Simulation summary

According to r2SCAN with HSE06 band edges, Sc-site Zr in monoclinic La2ScAlO6 in #14 (under the most favorable growth conditions for the defect) (remark: further charges may be stable) has a formation energy with Fermi level in mid gap of -1.01 eV.
At the PBEsol level, a (11-20) thin film of In2Ga2P3As (slab thickness of about 10 Å, indexed in the ordered cell, As atoms nearest the surface replaced with Sb) shows an ionization potential of 5.05 eV.
According to r2SCAN+rVV10, molybdenum trioxide (100) with a magnesium oxide (100) overlayer has a work of separation of 0.306 J/m², a shortest distance across of 2.33 Å and an interface dipole of -1.32 eV.
According to r2SCAN with HSE06's shift, melt-quenched amorphous HfAlOxNy (Hf:Al = 85:15, O:N = 85:15) (remark: a learned potential made the glass) has a computed Tauc gap of 4.300 eV and a refractive index at 633 nm of 2.154.
According to r2SCAN+rVV10, the gold(110)/1L-GaTe contact has a unrelaxed work of separation of 0.720 J/m², a spacing of 2.57 Å, a work function of the contact of 5.03 eV and a change of vacuum level on adding the sheet of -0.927 eV.
According to r²SCAN, monoclinic Li2GeN2 in #14 has a density of 3.80 g/cm³, an energy above competing phases of 30 meV/atom and a cohesive energy of 3.86 eV/atom.
Experiment gives Tl2Se (phase not stated) a density of 9.05 g/cm³ (298 K) and a cohesive energy of 2.37 eV per atom (heats of formation). At the r2SCAN+rVV10 level, hexagonal Tl2Se in #194 shows a density of 8.29 g/cm³, an energy above competing phases of 32 meV/atom, a cohesive energy of 2.86 eV/atom and a states at Fermi level of 0.08 per eV per atom.
At the r2SCAN+rVV10 with HSE06 band edges level, bismuth oxysulfide (110) contacted by FeAl6(001) (remark: this method failed a lab check: a barrier's change between two metals on one substrate) shows an electron barrier of -0.549 eV and a hole barrier of 1.89 eV.